Computed values

Crystal & Symmetry & Method & Result \\
\hline
MoRh$_{5}$Zn$_{4}$ & P4/mmm & r²SCAN & ΔE$_{hull}$ 37 meV atom⁻¹; cohesion energy 4.25 eV/atom; density of states at the Fermi level 0.54 per eV per atom; γ$_{band}$ 12.8 mJ/(mol K²); density 10.7 g/cm³ \\
RbTl$_{2}$ZrI$_{8}$ & P$\bar{1}$ & r²SCAN+rVV10 & ΔE$_{hull}$ 30 meV atom⁻¹; cohesion energy 2.91 eV/atom; density of states at the Fermi level 0.04 per eV per atom; γ$_{band}$ 1.2 mJ/(mol K²); density 5.54 g/cm³; E$_{form}$ (SOC) -0.939 eV/atom \\
Ba$_{2}$Ca$_{2}$BiAsO & I4mm & r²SCAN+rVV10 & heat capacity at 50 K and constant volume 70.7 J/(mol K); heat capacity at 100 K and constant volume 122.5 J/(mol K); heat capacity at 200 K and constant volume 156.1 J/(mol K); heat capacity at 298 K and constant volume 165.9 J/(mol K); heat capacity at 600 K and constant volume 172.2 J/(mol K); heat capacity at 1000 K and constant volume 173.6 J/(mol K) \\
YZn2Al2 & I4/mmm & r²SCAN & ΔE$_{hull}$ 0.0 meV atom⁻¹; cohesion energy 3.32 eV/atom; density of states at the Fermi level 0.26 per eV per atom; γ$_{band}$ 3.05 mJ/(mol K²); density 5.01 g/cm³ \\